Calculated properties

r2SCAN run on CoF6K2Mn (Fm-3m) finished: volume of the unit cell (40 atoms) = 555.6 Å³
CHGNet 0.3.0 (machine-learned potential) run on CrMn2O6Zn (R3) finished: volume of the unit cell (hexagonal axes, Z = 3) = 313.6 Å³
MACE-MPA-0 (machine-learned potential) run on MnO4Ti (P21/c) finished: volume of the unit cell (12 atoms) = 123.7 Å³, volume per atom = 10.31 Å³
r2SCAN run on CaErIr2 (P4/mmm) finished: volume of the unit cell = 77.32 Å³, number of atoms in the cell = 4
PBE+D3(BJ) run on ordered Ga0.5Al0.5BN2 (P3m1) finished: volume of the unit cell = 153.3 Å³, number of atoms in the cell = 16
r2SCAN run on Hf2PSi7Zr2 (P-1) finished: volume of the unit cell = 401.3 Å³, number of atoms in the cell = 24
GFN1-xTB (tight binding) run on ordered Sn0.2Si0.8 (Cm) finished: volume of the unit cell (20 atoms) = 471.5 Å³, volume per atom = 23.58 Å³
MACE-MPA-0 (machine-learned potential) run on Ge2NiSi2Ti3 (Pmm2) finished: volume of the unit cell = 118.6 Å³, number of atoms in the cell = 8, volume per atom = 14.82 Å³
PBEsol run on SrNaN (I4mm) finished: volume of the unit cell (Z = 2) = 103.1 Å³, volume per atom = 17.18 Å³
r2SCAN+rVV10 run on hexagonal GST-147 (P-3m1) finished: volume of the unit cell (Z = 1) = 380.0 Å³, volume per atom = 31.67 Å³
GFN1-xTB (tight binding) run on Ge7Sn (P3m1) finished: volume of the unit cell = 201.7 Å³, number of formula units Z = 1
r2SCAN run on CrNiRh2 (P4/mmm) (remark: doubtful) finished: volume of the unit cell = 51.64 Å³, number of atoms in the cell = 4, volume per atom = 12.91 Å³